Calculated properties

rhombohedral ZnC2S2O6F6 in R-3 was studied in r²SCAN+rVV10, where its mean Bader basin volume (Zn) equals 8.4 Å³, its mean Bader basin volume (C) equals 3.2 Å³, its mean Bader basin volume (S) equals 4.8 Å³, its mean Bader basin volume (O) equals 15.1 Å³ and its mean Bader basin volume (F) equals 15.4 Å³.

Within r²SCAN+rVV10, triclinic IBr3Cl in P1 is found to have a mean Bader basin volume (I) of 33.5 Å³, a mean Bader basin volume (Br) of 35.3 Å³ and a mean Bader basin volume (Cl) of 29.5 Å³.